Computed values

- Rb2CaMgBi2 (No. 115): r2SCAN meta-GGA volume of the conventional unit cell 235.7 Å³, number of atoms in the cell 6, volume per atom 39.29 Å³
- KCu2AsSe4 (I-42m): r²SCAN+rVV10 volume of the conventional unit cell 381.4 Å³, number of atoms in the cell 16, volume per atom 23.84 Å³
- ZnIn2SnO6 (No. 146): HSE06 hybrid DFT volume of the conventional unit cell (hexagonal axes, 30 atoms) 362.7 Å³
- In4BPSb4 (No. 160): DFT (PBEsol) volume of the conventional unit cell (hexagonal axes) 878.0 Å³, number of formula units Z 3, volume per atom 29.27 Å³